Calculated properties

Compound	Symmetry	System	Functional	Remark	Result
MoNiAu2	P4mm	-	r2SCAN	-	width of the energy range where the principal components of Re ε differ in sign 0.00 eV; mean interband ε″ (800–2500 nm) 57
CrF5KORb2	Fmm2	-	r²SCAN+U	-	saturation magnetization 0.14 T
ordered SiSe1.5S0.5	Cm	conduction electrons	HSE06 + SOC	-	maximum power factor divided by relaxation time at 300 K 4.9 ×10¹⁰ W/(m K² s); maximum power factor divided by relaxation time at 600 K 13 ×10¹⁰ W/(m K² s); maximum power factor divided by relaxation time at 900 K 25 ×10¹⁰ W/(m K² s)
Ni4AlSi	C2/m	-	r2SCAN	-	free-carrier plasma energy without interband screening 5.80 eV; lowest bare plasma energy over all polarisations 5.49 eV; energy of the lowest-lying plasmon 18.94 eV; −ε′/ε″ (633 nm) 0.47; solar absorptance at zero transmittance 38 %; luminous transmittance T_lum for a 10 nm thin film 40 %
AsRuSe	P2_1/c	-	r2SCAN	-	lowest Γ-point phonon frequency excluding acoustic modes (imaginary reported as negative) 120.4 1/cm
Cu3PuSe3	R-3	-	r2SCAN	-	formation energy from the elements -0.79 eV/atom
Ge2Pt3SnTi3	I-4m2	-	TASK	doubtful	CBM effective mass 0.64 m0
In3IrLa	Pnma	-	r2SCAN	-	product of resistivity and electron mean free path along the least favourable axis 53.3 ×10⁻¹⁶ Ω m²
CFeO4Tl	P2_12_12	-	r²SCAN+U	-	max. atomic moment 4.00 μB; saturation magnetization 0.00 T; FM stabilisation energy against the most favourable competing order -132.8 meV per magnetic atom
Os3P6Sb2W	Cm	-	r2SCAN	-	formation energy from the elements 0.01 eV/atom
Ga2Mg2O3	P-3m1	-	r2SCAN	-	formation energy from the elements -2.14 eV/atom
BiIn2Te	P4/mmm	constrained to the In2BiSe lattice	r2SCAN	-	calculated bandgap 0.00 eV